Simulation summary

| formula | space group | theory | remark | bulk over shear modulus | longitudinal sound speed [km/s] | transverse sound speed [km/s] | mean sound speed [km/s] | Debye temperature [K] | minimum lattice thermal conductivity [W/(m K)] |
|---|---|---|---|---|---|---|---|---|---|
| BiIrTi6 | Pm-3 | r²SCAN | metallic, and in good metals electrons carry most of the heat | 2.59 | 5.00 | 2.53 | 2.83 | 328 | 0.85 |
| YPd12In3 | P4/mmm | r²SCAN | metallic, and in good metals electrons carry most of the heat | 3.62 | 4.39 | 1.97 | 2.22 | 261 | 0.72 |